rhombohedral BaSrCoWO₆ (space group R3m, no. 160) | r2SCAN+U | electrons per atom (filled shells, Ba 5p): 5.9 | band centre from the valence band top (filled shells, Ba 5p): -10.84 eV | electrons per atom (filled shells, Co 3d): 7.2 | band centre from the valence band top (filled shells, Co 3d): -2.54 eV | electrons per atom (filled shells, W 5d): 3.0 | band centre from the valence band top (filled shells, W 5d): -4.79 eV